| formula | symmetry | method | remark | result |
|---|---|---|---|---|
| Rb₂KPu₂O₇ | I4/mmm, tetragonal | r²SCAN | - | volume of the unit cell 412.1 Å³; number of formula units Z 2 |
| Cs₂BeO₂ | I4/mmm, tetragonal | BEEF-vdW | - | unit-cell volume 261.7 Å³; number of atoms in the cell 10 |
| Hf₂W₃Al | P4̄3m, cubic | r²SCAN | - | unit-cell volume (24 atoms) 432.5 Å³ |
| Cs₂K₂NCl | Pm, monoclinic | PBEsol | doubtful: the cells may differ in a second way, such as a distortion that only some of them made, so their differences needn't come from the stated change | unit-cell volume (Z = 2) 462.4 Å³; volume per atom 38.53 Å³ |